Q: What does r2SCAN give for Co2TaSc2 (Immm)?
A: The elastic constant C44 is 26.2 GPa, the elastic constant C55 is 54.5 GPa and the elastic constant C66 is 52.6 GPa.

Q: What does GFN1-xTB (tight binding) give for titanium trisulphide (TiS3) (Cmcm) (biaxial ε_∥ = +1.5%, (010) plane) (remark: doubtful: it relaxed to a cell whose proportions differ from the given one's by over 8%)?
A: The min. optical phonon freq. at Γ (imag. as negative) is 99.90 cm⁻¹.

Q: What does r2SCAN+SOC give for InNi3 (Pm-3m)?
A: The Ni orbital magnetic moment (spin quantization axis along a) is 0.022 μ_B.

Q: What does PBEsol give for ZnHg2MgS4 (P3m1)?
A: The min. optical phonon freq. at Γ (imag. as negative) is 21.80 cm⁻¹, the average lattice thermal conductivity at 300 K is 1.840 W/(m K), the lattice contribution to the thermal conductivity normal to the c axis at 300 K is 2.357 W/(m K) and the average lattice thermal conductivity of the isotopically pure crystal at 300 K is 1.877 W/(m K).